At the N12 level, trigonal GaAl₂N₂As [P3m1] shows a unit cell volume (Z = 2) of 161.0 Å³ and a volume per atom of 13.42 Å³.

According to GGA-PBEsol, LaFe4Al8 [I4/mmm] has a volume of the conventional unit cell of 382.4 Å³ and a number of atoms in the cell of 26.

At the SevenNet-0 (machine-learned potential) level, cubic ordered NbW₀.₅Mo₀.₅ [F4̄3m] shows a unit cell volume of 272.1 Å³ and a number of atoms in the cell of 16.

According to r²SCAN, cubic CaCu₂Sn [Fm3̄m] has a unit cell volume of 289.0 Å³ and a number of formula units Z of 4.

At the r²SCAN level, orthorhombic HfTi₂N₄ [Pnma] shows a volume of the conventional unit cell (Z = 4) of 292.6 Å³.

According to DFT-LDA, hexagonal lanthanum scandate [P6̄m2] has a volume of the unit cell (Z = 1) of 89.34 Å³.

According to r²SCAN, cubic MgNbF₆ has a volume of the unit cell (32 atoms) of 496.6 Å³.

According to PET-OMat-S (machine-learned potential), rock-salt AgCl [Fm-3m] has a cell volume (8 atoms) of 175.9 Å³ and a volume per atom of 21.99 Å³.